Within r2SCAN, In9Zn4Ca11 in Cmmm is found to have a volume of 26.3 Å³ per atom.